First-principles data

Formula & Space group & Case & Functional & Remark & Result & measured \\
\hline
AgCr$_{2}$Te$_{4}$ & Fd$\bar{3}$m & - & r2SCAN+rVV10 & - & calculated band gap with SOC 0.00 eV & - \\
In2GaAsPSb & Cm & - & DFT-PBEsol & without LO-TO splitting & highest optical phonon frequency at Γ 336 cm⁻¹ & - \\
CeMg2Si2-type BaPd$_{2}$As$_{2}$ & - & - & DFT-r2SCAN & - & atomic volume 22.3 Å³/atom & - \\
Cs$_{3}$RbV$_{2}$O$_{7}$ & C2/m & - & r2SCAN shifted to the HSE06 gap & - & n$_{∞}$ 1.78; electronic dielectric constant 3.17; refractive index at a wavelength of 589 nm 1.81; Δn (long-wavelength limit) 0.087; Δn(589 nm) 0.092; V$_{d}$ 32 & - \\
Li$_{2}$(O$_{2}$)Br$_{2}$ & C2/m & - & r2SCAN+rVV10 & - & density of states effective mass for electrons 11 mₑ; 300 K effective density of conduction-band states N$_{C}$ 9.6e+20 cm⁻³; gap to the next-higher conduction band in the same spin channel 0.17 eV; hole mass 0.98 mₑ; DOS effective mass m*$_{DOS}$ (holes) 8.4 mₑ; valence band effective density of states N$_{v}$ at 300 K 6.1e+20 cm⁻³ & - \\
h-BN-type ZnO & P63/mmc & - & DFT-r2SCAN & - & cell parameter a 3.417 angstrom; lattice constant c 4.477 angstrom; calculated density 5.970 g/cc; average nearest-neighbour interatomic distance 1.973 angstrom; average distance from Zn to its 5 nearest neighbors 2.079 angstrom & ZnO (phase not stated): density = 5606 kg/m³, or 5.606 g/cm³ (hexagonal) \\
NiCuZn & Imm2 & - & DFT-r2SCAN & - & Cu–Zn nearest-neighbor distance 2.51 angstrom; Ni–Zn nearest-neighbor distance 2.51 angstrom & - \\
Ce6CoBr10 & P-1 & - & r2SCAN+rVV10 & - & on-site magnetic moment m_Co -0.74 Bohr magnetons & - \\
ilmenite-type magnesium metasilicate & - & Mg-on-Si antisite defect ($\mathrm{Mg_{Si}}$) & r2SCAN with HSE06 band edges & further charges may be stable & ZPL position for electron capture by a center of charge -1 5.20 eV; reorganisation energy λ for electron capture by a centre of charge -1 1.61 eV; mean phonon energy ħω for electron capture at q = -1 85 meV; Huang–Rhys factor (lower bound) for electron capture in the -1 charge state 18.8; classical ΔE$_{b}$ for nonradiative electron capture at charge -1 2.01 eV; photoluminescence peak energy for radiative recombination of a conduction-band electron with the defect in charge state -1 3.60 eV & - \\
AgCoAsO4 & I-4 & - & r2SCAN+U & - & dE_g/dP -11.1 meV/GPa; calculated hydrostatic deformation potential of the gap (dE_g/dlnV) 0.68 eV; calculated change in the smallest direct energy gap per unit volumetric strain 1.27 eV; slope of ln(magnetic moment) vs. ln(volume) 0.00; bulk modulus 61.4 GPa & - \\
In$_{2}$Ga$_{3}$P$_{4}$Sb & R3m & - & DFT-PBEsol & - & ΔH$_{f}$ -0.21 eV atom⁻¹ & - \\
Ba$_{4}$Sb$_{4}$S$_{11}$ & Pnnm & - & r2SCAN+rVV10 & - & calculated density 4.50 g/cc; formation energy with respect to competing phases 5 meV/atom; cohesive energy (E$_{coh}$) 4.13 eV atom⁻¹ & - \\
amorphous Ge48Te32Se20 & - & - & r2SCAN with HSE06's shift & a learned potential made the glass & refractive index (1550 nm) 4.297 & - \\
amorphous Mo49Si29Al22 & - & - & DFT-r2SCAN & a learned potential made the glass; this method failed its lab check & total thermal conductivity λ at T = 100 K 1.60 W/m·K; total thermal conductivity λ at T = 150 K 2.26 W/m·K; total thermal conductivity λ at T = 200 K 2.87 W/m·K; total thermal conductivity λ at T = 250 K 3.47 W/m·K; total thermal conductivity λ at T = 400 K 5.24 W/m·K; total thermal conductivity λ at T = 500 K 6.44 W/m·K & - \\
Ba$_{2}$CaAlSi$_{2}$ & Ibam & - & DFT-r2SCAN & - & average spin moment m$_{s}$ per Ba site including the moments it induces 0.40 Bohr magnetons & - \\
LuSn$_{2}$ & Cmcm & (001) slab, 8.5 Å film & HSE12 & - & calculated band gap 0.00 eV & - \\
ScNbO$_{3}$ & Cmc2$_{1}$ & - & DFT-r2SCAN & - & atomic volume 11.5 Å³/atom & - \\
EuGa & C2/m & - & DFT-r2SCAN & - & shear modulus 20.3 GPa; elastic modulus (E) 51.7 GPa; negative ratio of transverse to axial strain 0.27; calculated density 7.13 g/cc; bulk modulus 36.5 GPa; universal anisotropy index A^U 2.3 & - \\
L12 FePt$_{3}$ & - & +1.5% uniaxial strain along [110] & DFT-PBEsol & not the ground state & magnetization M 1.07 μ_B/atom & unstrained FePt3 (disordered, Fm-3m): saturation moment per atom = 1 μB (disordered by plastic deformation, 24.9 at.% Fe) \\
HgCdPo$_{2}$ & Pnma & (810) slab & r2SCAN+rVV10 & perhaps lowered by a distortion & surface energy σ 0.34 J/m^2 & - \\
TlTaF$_{8}$ & C2/m & - & DFT-HSE06 & - & calculated band gap 4.31 eV & - \\
CoPo$_{2}$ & P$\bar{3}$m1 & - & r2SCAN+rVV10 & - & calculated density 10.50 g/cc; formation energy with respect to competing phases 65 meV/atom; cohesive energy (E$_{coh}$) 3.23 eV atom⁻¹; density of states at the Fermi energy 0.43 per eV per atom & - \\
TiTa$_{6}$MnFe$_{8}$Sb$_{8}$ & F$\bar{4}$3m & double counting: fixed, bands: r2scan, kelvin: 600 & r2SCAN+DMFT at 600 K with a fixed double counting & with mostly assumed scattering & S²σ (paramagnetic, DMFT, T = 600 K) 23.6 μW/(cm K²); κ$_{el}$ (DMFT, PM phase, T = 600 K) 2.0 W/m·K & - \\
U2Co3Si & P63/mmc & (20-23) surface & DFT-r2SCAN & - & surface energy σ 2.23 J/m^2 & - \\